ordered In₀.₇₅Al₀.₂₅Sb (R3m, rhombohedral) by HSE06 => unit cell volume (hexagonal axes) 805.8 Å³, number of atoms in the cell 24
ordered Hf₀.₅Zr₀.₅W₂ (F-43m, cubic) by r²SCAN => unit cell volume 440.4 Å³, number of atoms in the cell 24, volume per atom 18.35 Å³
Ir2GaSn (P-6m2) by PET-OMat-S (machine-learned potential) => volume of the unit cell 73.41 Å³, number of atoms in the cell 4, volume per atom 18.35 Å³
CoPt₂NiAl₄ (Pm, monoclinic) by LDA => unit cell volume 102.7 Å³, number of formula units Z 1, volume per atom 12.84 Å³
GaAlAs2 (Cm) by GGA-PBEsol => unit cell volume (24 atoms) 546.1 Å³, volume per atom 22.75 Å³
SnSe (Ama2, orthorhombic) by HSE06 => unit cell volume 222.6 Å³, number of formula units Z 4
La₃GaO (Pm-3m, cubic) by r²SCAN => unit cell volume 125.6 Å³, number of atoms in the cell 5
ZrPtS₃Se (Pm, monoclinic) by vdW-DF-cx => unit cell volume 124.8 Å³, number of atoms in the cell 6
Cd₂TeCl₂ (P-3m1, trigonal) by r2SCAN+D3(BJ) => cell volume 130.5 Å³, number of formula units Z 1
W₃Ni₃SiP₂ (P-62m, hexagonal) by r²SCAN => unit cell volume 110.4 Å³, number of formula units Z 1
Ba2Ag2ZrSe4S (Cm) by GGA-PBEsol => volume of the unit cell 505.6 Å³, number of atoms in the cell 20
SrNiSi₃ (I4mm, tetragonal) by GGA-PBEsol => unit cell volume (Z = 2) 166.7 Å³
Fe₃Ni₂ (C2/m, monoclinic) by PET-OMat-S (machine-learned potential) => unit cell volume (Z = 2) 113.6 Å³
Y₂Hf₂Ir₃ (R-3m, rhombohedral) by GGA-PBEsol => cell volume (hexagonal axes, Z = 3) 427.4 Å³
Ba₂CuH₄Cl (Ama2, orthorhombic) by r²SCAN => cell volume (Z = 4) 617.3 Å³
Cu3In2(PO4)4 (P21/c) by r²SCAN => cell volume V 592.5 Å³, number of formula units Z 2, volume per atom 11.85 Å³
Y₂Te₅O₁₃ (P-1, triclinic) by r²SCAN => unit-cell volume (40 atoms) 623.6 Å³, volume per atom 15.59 Å³
PtAgCuAl (Pmmm, orthorhombic) by LDA => unit cell volume (4 atoms) 55.43 Å³
HfNiGa (I4mm, tetragonal) by HSE06 => volume of the conventional unit cell 91.96 Å³, number of atoms in the cell 6, volume per atom 15.33 Å³
cubic YOH (F-43m, cubic) by r²SCAN => unit cell volume 146.9 Å³, number of formula units Z 4
YFe2Si3 (P-3m1) by r²SCAN => unit cell volume 86.64 Å³, number of atoms in the cell 6
Ti3P-type Ta₃Ge by OFR2 => volume of the conventional unit cell 544.0 Å³, number of atoms in the cell 32, volume per atom 17.00 Å³
AlBNSb (R3m) by PET-OMat-S (machine-learned potential) => volume of the conventional unit cell (hexagonal axes, Z = 3) 178.7 Å³
Ta₄Nb₄Mo (I4/mmm, tetragonal) by PET-OMat-S (machine-learned potential) => unit cell volume 323.0 Å³, number of atoms in the cell 18